First-principles data

GaGe2Sb [R3m] / r2SCAN+rVV10 / unit cell volume (hexagonal axes, Z = 3) 307.0 Å³ / volume per atom 25.58 Å³